DFT results

When Ti3Ni2Cu in P-3m1 is calculated with DFT (r2SCAN), the conventional cell volume (Z = 1) is 82.34 Å³.
When In₃AgCu₂Ni₆ in P6̄m2, no. 187 is calculated with DFT (PBEsol), the conventional cell volume is 183.3 Å³ and the number of formula units Z is 1.
We ran AM05 on CrPbO₄ in P2₁/c, no. 14 and found that its conventional cell volume is 359.8 Å³, its number of atoms in the cell is 24 and its volume per atom is 14.99 Å³.
We ran DFT (r2SCAN) on AlSc₂YO₆ in Cmc2₁, no. 36 and found that its conventional cell volume is 464.4 Å³ and its number of atoms in the cell is 40.
When PtAl4Si in P4/mmm is calculated with DFT (PBEsol), the conventional cell volume (6 atoms) is 104.0 Å³ and the volume per atom is 17.34 Å³.
We ran DFT (PBEsol) on TaW3 in Fm-3m and found that its conventional cell volume is 257.3 Å³, its number of formula units Z is 4 and its volume per atom is 16.08 Å³.
When CdCuF₄ in I4/mcm, no. 140 is calculated with DFT (PBE), the conventional cell volume is 309.4 Å³, the number of formula units Z is 4 and the volume per atom is 12.89 Å³.
When Zn₂BeMgSe₄ in C2, no. 5 is calculated with MACE-MPA-0 (machine-learned potential), the conventional cell volume (Z = 2) is 365.2 Å³ and the volume per atom is 22.83 Å³.